DFT results

| Crystal | Symmetry | Case | Theory | Remark | Result |
|---|---|---|---|---|---|
| FeAu | P4/mmm | - | r2SCAN | - | Fe 3d PDOS per atom integrated over occupied states 6.6; EF-referenced center of mass of the occupied Fe 3d partial DOS -3.07 eV; Au 5d PDOS per atom integrated over occupied states 9.7; EF-referenced center of mass of the occupied Au 5d partial DOS -5.22 eV |
| MgZnTe2 | Pnma | - | r²SCAN+rVV10 | - | principal component of the electric field gradient at the magnesium site 0.89 ×10²¹ V/m²; Mg-site field-gradient asymmetry parameter 0.47; modulus of the magnesium nuclear quadrupole coupling e²Qq/h 4.28 MHz; Mg NQR frequency ν_NQR (highest line) 1.24 MHz; principal component of the electric field gradient at the zinc site 1.51 ×10²¹ V/m²; Zn-site field-gradient asymmetry parameter 0.65 |
| Sr₃LaP₃ | P2₁3 | electron transport | r²SCAN + spin-orbit coupling | - | absolute Seebeck coefficient S(T = 600 K) at doping level N = 1e+18 cm⁻³ -703 μV/K; absolute Seebeck coefficient S(T = 600 K) at doping level N = 1e+19 cm⁻³ -505 μV/K; absolute Seebeck coefficient S(T = 600 K) at doping level N = 1e+20 cm⁻³ -312 μV/K; absolute Seebeck coefficient S(T = 600 K) at doping level N = 1e+21 cm⁻³ -145 μV/K |
| HfZr₂Ti₃Al₆ | C2/m | - | rMS-RPBEl | - | average volume per atom 18 Å3/atom |
| MgAg4Al2 | I4/mmm | - | r2SCAN | - | unscreened intraband plasma energy 6.71 eV; lowest bare plasma energy over all polarisations 6.38 eV; position of the lowest plasmon resonance 8.73 eV; negative of the ratio of the real to the imaginary part of the permittivity at 633 nm 0.44; solar absorptance of an opaque sample 28 %; visible transmittance T_vis at a film thickness of 10 nm 20 % |
| C₆H₁₄P₄O₄Te₂ | P-1 | (001) in-plane biaxial strain of +2.4% | rVV10 | - | electron effective mass 0.98 mₑ |
| V₈Zn | I4/mmm | uniaxial strain ε = +1% along [100] | PBEsol | doubtful: the average over energy may be far from the value at the Fermi level itself, and can even change the other way | N(E) within ~0.2 eV of EF 1.200 states/eV per atom |
| CaMg₂Se₃ | Immm | - | r2SCAN | - | Fröhlich coupling constant α for holes 1.99; stabilisation energy of the hole polaron 68 meV; polaron-renormalised hole mass 0.89 mₑ; average LO phonon energy 33 meV |